First-principles data

- NaBiMgIrO6 (#146): r2SCAN largest atomic moment 0.62 μB, magnetisation 0.00 T
- cesium palladium iodide CsPdI3 (#221): r2SCAN+rVV10 density 5.85 g/cm³, energy above competing phases 0 meV/atom, cohesive energy 2.80 eV/atom, states at Fermi level 0.26 per eV per atom
- CaSiH (R-3m): PBEsol with the coupling to phonons Sommerfeld coefficient γ 1.67 mJ/(mol K²)
- CoO2 (Pbcn): r2SCAN+rVV10 net moment 0.33 μB/atom
- platinum palladium silicide PtPdSi (#119): r2SCAN+rVV10 (remark: doubtful: it includes the strain energy of another functional's geometry) energy of formation -0.71 eV/atom
- CsCl-type AuZn, under uniaxial strain of +1% in the [111] direction, other dimensions fixed: PBEsol density of states within about 0.2 eV of the Fermi level 0.235 states/eV per atom, mean Fermi velocity 15.15 10⁵ m/s, Drude plasma energy (mean over directions) 9.468 eV, Drude plasma energy (in the basal plane) 9.458 eV, Drude plasma energy (along c) 9.490 eV, resistivity times mean free path, ρλ (mean over directions) 8.146 10⁻¹⁶ Ω m²
- scandium gallium nitride ScGaN2 (#123): PET-MAD-S 1.6 (machine-learned potential) lowest optical phonon at the zone centre (negative if imaginary) 110.0 cm⁻¹
- diberyllium boride (#225), in the unit cell of Be2C: PBEsol density of states within about 0.2 eV of the Fermi level 0.220 states/eV per atom, mean Fermi velocity 10.19 10⁵ m/s
- IrCuAl2 (P-6m2): LDA lowest optical phonon at the zone centre (negative if imaginary) 85.57 cm⁻¹
- vacancy-ordered double perovskite cesium platinum iodide: optB88-vdW Poisson's ratio (Hill average) 0.282, longitudinal speed of sound in a polycrystal 2.097 km/s, transverse speed of sound in a polycrystal 1.156 km/s, elastic Debye temperature 110.2 K
- L21 ScAu2Al: r2SCAN width of the hyperbolic range of photon energy 0.00 eV, chroma C* 16, lightness L* 80, redness a* 3, yellowness b* 16, least plasma energy over polarisations 6.25 eV
- GeSi2 (#8), arsenic substitutional on germanium (AsGe) (site 3 of 4), site fraction 1/12: PBE lattice constant a 10.90 Å, lattice constant b 3.959 Å, lattice constant c 12.95 Å, mean distance from the doped site to its 4 nearest neighbours 2.484 Å, change in volume per atom 0.139 %
- cesium strontium cadmium selenide Cs4SrCdSe4 (#23): r2SCAN+rVV10 volume 40.3 Å³/atom
- RbSr2Br4Cl (I4/mcm): HSE06 computed band gap 5.86 eV
- CdTlSb (P4/nmm): r2SCAN energy of formation -0.09 eV/atom
- actinium rhodium telluride AcRhTe (#198): r2SCAN+rVV10 density 9.17 g/cm³, cohesive energy 5.21 eV/atom